Calculated properties

Calculations on PbCl2-type ThS2 (Pnma) with vdW-DF-cx yield a calculated smallest direct gap of 0.81 eV.
Calculations on AlMn4C3 (P6_3/mmc) with r2SCAN meta-GGA yield an average volume per atom of 10.1 Å³/atom.